Simulation summary

Crystal  Symmetry  Theory  Remark  Absorption threshold for vertical transitions at α = 1 μm⁻¹ [eV]  Calculated excess of the optical onset over the energy gap [eV]  Absorption threshold for vertical transitions at α = 10 μm⁻¹ [eV]  Absorption coefficient at 589 nm from direct transitions [per μm]  Photovoltaic efficiency limit of a 0.5 μm film from direct optical transitions [%]
Al2SiO4F2  Pnma  r2SCAN shifted to the HSE06 gap  -  9.03  0.94  9.57  0.00  0.0
Sr2InPuO6  P21/c  r2SCAN shifted to the HSE06 gap  -  3.44  0.60  5.04  0.00  2.9
YbSiN2  P21/c, No. 14  r2SCAN shifted to the HSE06 gap  -  2.92  0.16  3.06  0.00  5.4
CsDyZnSe3  Cmcm, No. 63  r2SCAN+rVV10 shifted to the HSE06 gap  4f levels left out  3.15  0.15  3.73  0.00  2.8